{"compound": "triclinic Ag16Cd7PdGe8S32", "space_group": "P1", "method": "r²SCANh", "unit-cell volume (64 atoms) [Å³]": 1461}